First-principles data

RbSnTe2F [P21/m, monoclinic]; PBEsol; unit cell volume (Z = 2) 301.3 Å³
LiCa2Ag3 [P-3m1, trigonal]; r2SCAN; unit cell volume (6 atoms) 137.2 Å³; volume per atom 22.87 Å³
Fr2PdF5 [P4/mmm]; PET-MAD-S 1.6 (machine-learned potential); unit cell volume 175.8 Å³; number of atoms in the cell 8
CaCuGe2 [Cmcm]; r2SCAN; unit cell volume (16 atoms) 304.8 Å³; volume per atom 19.05 Å³
lanthanum copper oxysulfide (LaCuOS) [P4/nmm, tetragonal]; AM05; unit cell volume (Z = 2) 131.3 Å³
La2PdHgSb2O2 [P-4m2, tetragonal]; MACE-MPA-0 (machine-learned potential); unit cell volume (8 atoms) 174.7 Å³
WMo6 [I4/mmm, tetragonal]; PBEsol; unit cell volume 215.7 Å³; number of atoms in the cell 14; volume per atom 15.41 Å³
Na3AlF6 [P21/c]; vdW-DF2; unit cell volume 243.4 Å³; number of atoms in the cell 20
FeMo17N36 [Cm, monoclinic]; r2SCAN; unit cell volume 1016 Å³; number of formula units Z 2; volume per atom 9.410 Å³
WMoSe4 [C2/m, monoclinic]; LDA; unit cell volume (24 atoms) 475.8 Å³
Au2Sc2SeS3 [Cm, monoclinic]; r2SCAN; unit cell volume (16 atoms) 401.7 Å³; volume per atom 25.11 Å³
Sr2CuGe2O7 [P-421m, tetragonal]; HSE06; unit cell volume (24 atoms) 360.8 Å³
Si4Ge3Sn [P3m1, trigonal]; GFN1-xTB (tight binding); unit cell volume 191.8 Å³; number of atoms in the cell 8; volume per atom 23.97 Å³
MgHg2Te3 [I-4m2, tetragonal]; PBEsol; unit cell volume 410.1 Å³; number of formula units Z 2
Ti2HfCN2 [Imm2, orthorhombic]; r2SCAN; unit cell volume (Z = 2) 126.1 Å³
magnesium aluminate (MgAl2O4) [R3m, rhombohedral]; r2SCAN; unit cell volume (hexagonal axes, 42 atoms) 394.0 Å³; volume per atom 9.382 Å³
niobium monoxide (NbO) [Pm-3m, cubic]; PET-OMat-S (machine-learned potential); unit cell volume 77.42 Å³; number of atoms in the cell 6
Nb3Cr3Ge2 [R32, rhombohedral]; r2SCAN; unit cell volume (hexagonal axes) 346.2 Å³; number of atoms in the cell 24; volume per atom 14.42 Å³
silver tetrafluoroaurate (AgAuF4) [C2/m, monoclinic]; r2SCAN+rVV10; unit cell volume 176.8 Å³; number of formula units Z 2
Ti3Co3Ge2Si [P-6, hexagonal]; PBE; unit cell volume (9 atoms) 121.9 Å³; volume per atom 13.54 Å³
Ta2W2Ru [I4/mmm, tetragonal]; LAK; unit cell volume (10 atoms) 167.3 Å³
VPdAu [C2/m, monoclinic]; r2SCAN; unit cell volume 185.2 Å³; number of atoms in the cell 12
YZnGa [P-3m1, trigonal]; r2SCAN; unit cell volume (Z = 2) 120.7 Å³; volume per atom 20.12 Å³
PbSc2B2O7 [R32, rhombohedral]; r2SCAN; unit cell volume (hexagonal axes, 36 atoms) 606.0 Å³